* monoclinic Sr2AuGe2 (space group C2/m, #12): r2SCAN average interband ε₂ between 800 and 2500 nm 14